First-principles data

orthorhombic NH4F·NH3 (space group Pca21) / r²SCAN+rVV10 / bandgap pressure coefficient αP 55.4 meV/GPa / calculated hydrostatic deformation potential of the gap (dE_g/dlnV) -1.30 eV / calculated V(∂Eg^dir/∂V) -1.30 eV / bulk modulus 23.4 GPa
spinel Ni3Se4, biaxially strained by +0.5% in the (001) plane / PET-OMat-S (machine-learned potential) / total energy per atom referenced to zero strain 0.311 meV atom⁻¹ / direction-averaged in-plane stress σip (positive for tension) 0.559 GPa
Be2SnGeP4 (space group I-4) / G0W0 with spin-orbit coupling / calculated Eg 1.8 eV
MgCd2S3 (space group Imm2) / r²SCAN+rVV10 / ΔEf -1.1 eV atom⁻¹